ZnNiSc₂ (Fm3̄m, cubic); BLYP; density of states within about 0.2 eV of the Fermi level 0.717 states/eV per atom; mean Fermi velocity 3.867 10⁵ m/s
CS2 (P42/mnm); r2SCAN+D3(BJ); volume 26.6 Å³ per atom
4H SiC(101̄0) deposited on Pmmm KAuO₂(011); r2SCAN+rVV10 with HSE06 band edges; valence offset (film less substrate) 0.94 eV; conduction offset (film less substrate) 1.19 eV
In₄ZnAu₃Sr₂ (P4̄m2, tetragonal); DFT (r2SCAN); field gradient Vzz (Sr) 2.31 ×10²¹ V/m²; field gradient's asymmetry (Sr) 0.13; quadrupole coupling size (Sr) 17.1 MHz; highest NQR line (Sr) 2.84 MHz; field gradient Vzz (Zn) -2.13 ×10²¹ V/m²; field gradient's asymmetry (Zn) 0.00